At the r2SCAN meta-GGA level, RbPt2S3 (space group #166) shows a magnetic moment per atom of 0.0 μB/atom.
At the r2SCAN+rVV10 level, boron trioxide (space group #15) shows a magnetic moment per atom of 0.0 μB/atom.
According to r2SCAN meta-GGA, Au4In7 (space group #215) has a magnetic moment per atom of 0.0 μB/atom.
At the r2SCAN meta-GGA level, NiBN (space group #160) shows a magnetic moment per atom of 0.2 μB/atom.
At the r2SCAN meta-GGA level, EuYN2 (space group #123) (remark: the magnetic order is undecided) shows a magnetic moment per atom of 1.5 μB/atom.
According to r2SCAN+rVV10, CoHf2Te2 (space group P63/mmc) has a magnetic moment per atom of 0.0 μB/atom.
According to r2SCAN+rVV10, Cs2LiAlF6 (space group #164) has a magnetic moment per atom of 0.0 μB/atom.
According to r2SCAN meta-GGA, L12 Ni3Sn has a magnetic moment per atom of 0.0 μB/atom.
At the r2SCAN meta-GGA level, W6Co16Si7 (space group #225) shows a magnetic moment per atom of 0.6 μB/atom.
According to DFT (PBE), CsInTe2 (space group I4/mcm) has a magnetic moment per atom of 0.0 μB/atom.
At the r2SCAN+rVV10 level, manganese selenide (space group #8) shows a magnetic moment per atom of 0.0 μB/atom.
At the r2SCAN meta-GGA level, Eu2HClF2 (space group #164) (remark: the magnetic order is undecided) shows a magnetic moment per atom of 2.3 μB/atom.
At the r2SCAN+rVV10 level, Ag3AsI6 (space group #147) shows a magnetic moment per atom of 0.0 μB/atom.
At the r2SCAN meta-GGA level, BeSiO3 (space group #148) shows a magnetic moment per atom of 0.0 μB/atom.
At the r2SCAN+U level, NiWF6 (space group #148) shows a magnetic moment per atom of 0.0 μB/atom.
According to HSE06 hybrid DFT, HgPt2S3 (space group #119) has a magnetic moment per atom of 0.0 μB/atom.
At the DFT (PBE) level, Tl2GaF5 (space group P21/m) shows a magnetic moment per atom of 0.0 μB/atom.
According to r2SCAN+rVV10, TaS2Cl2 (space group #12) has a magnetic moment per atom of 0.0 μB/atom.
According to r2SCAN+D4, β-diselenium dibromide has a magnetic moment per atom of 0.0 μB/atom.
At the r2SCAN meta-GGA level, SmRhSi3 (space group #107) (remark: 4f moments left out) shows a magnetic moment per atom of 0.0 μB/atom.
At the r2SCAN meta-GGA level, K2PdC2 (space group #164) shows a magnetic moment per atom of 0.0 μB/atom.
At the DFT (PBEsol) level, Co3NiAl4 (space group Im-3m) shows a magnetic moment per atom of 0.1 μB/atom.
At the r2SCAN meta-GGA level, Mg2BN2Cl (space group #44) shows a magnetic moment per atom of 0.0 μB/atom.
At the r2SCAN meta-GGA level, K2ZnSiTe4 (space group #21) shows a magnetic moment per atom of 0.0 μB/atom.
According to DFT (PBE), SrNbB4 (space group #191) has a magnetic moment per atom of 0.0 μB/atom.
At the DFT (PBE) level, Cr3GeC (space group Cmcm) shows a magnetic moment per atom of 0.0 μB/atom.
According to r2SCAN meta-GGA, CsBaFe2O3N (space group #2) has a magnetic moment per atom of 0.0 μB/atom.
At the r2SCAN meta-GGA level, NaBaLaCl6 (space group #143) shows a magnetic moment per atom of 0.0 μB/atom.
At the r2SCAN meta-GGA level, Rh6IrB3 (space group #36) shows a magnetic moment per atom of 0.0 μB/atom.
According to r2SCAN meta-GGA, Cs5Pb2F9 (space group R32) has a magnetic moment per atom of 0.0 μB/atom.
At the r2SCAN meta-GGA level, Mn3Fe2Se6 (space group #25) shows a magnetic moment per atom of 0.0 μB/atom.
At the HSEsol level, mercury(II) molybdate (space group #88) shows a magnetic moment per atom of 0.0 μB/atom.